Compound; Functional; Mean ΔE for complete H₂ loss [eV per molecule]; Relative mass loss Δm/m_0 on full H₂ removal [%]
orthorhombic perovskite MgNaH₃; r²SCAN; 1.00; 6.01